Simulation summary

| Crystal | Space group | Method | Frequency of the lowest Γ-point optical mode (negative values denote imaginary frequencies) [cm⁻¹] |
|---|---|---|---|
| Ge₂HfIr | P4/nmm, #129 | HSE06 | 82.48 |
| AgCu₇ | Fm3̄m, #225 | r²SCAN | 91.27 |